| compound | symmetry | case | theory | result |
|---|---|---|---|---|
| Mn$_{5}$Mo | C2/m | - | PBEsol | lowest optical phonon frequency at Γ (imaginary shown as negative) 140.3 1/cm |
| Ca$_{3}$Sb$_{2}$F | Pnma | - | r2SCAN+rVV10 | atomic volume 27 Å^3/atom |
| Ti4GeC2 | Cmcm | - | PBEsol+DMFT at 600 K with a fixed double counting, paramagnetic | band gap of the paramagnetic state from DMFT 0.0 eV; DMFT mass enhancement 1/Z 1.15; DMFT Sommerfeld coefficient C$_{el}$/T per formula unit 8.8 mJ/(mol K²); max. local √⟨m_z²⟩ (DMFT) 1.58 μ_B; DMFT long-time local moment along one axis in the paramagnetic state, maximum over sites 0.10 μ_B |
| TiS$_{2}$ contact to 1L ZrS$_{2}$ | - | - | r2SCAN+rVV10 | unrelaxed work of separation W$_{sep}$ 0.245 J m⁻²; out-of-plane spacing between the 2D layer and the electrode 3.255 Å; WF of the contact 5.992 eV; change in vacuum level upon adsorption of the 2D material -0.059 eV |
| In$_{2}$Ba$_{3}$O$_{5}$Se | P4/mmm | - | HSE06 | computed VBM–CBM gap 1.5 eV |
| diamond cubic elemental silicon | Fd-3m | phosphorus-carbon pair (PSi–CSi) | r2SCAN | pair binding energy for (C$_{Si}$–P$_{Si}$)$^{+1}$ from C$_{Si}^{0}$ + P$_{Si}^{+1}$ (> 0 is attractive) -0.69 eV |
| Ga$_{4}$Au$_{2}$La$_{3}$ | C2/m | - | r2SCAN | DOS at E$_{F}$ 0.50 per eV per atom |
| PdNi$_{2}$ | Fd-3m | - | r2SCAN + SOC | spin magnetization 0.53 T |